{"compound": "HfTiTc", "space_group": "Imma", "method": "DFT (r2SCAN)", "unit cell volume [Å³]": 209.2, "number of atoms in the cell": 12, "volume per atom [Å³]": 17.43}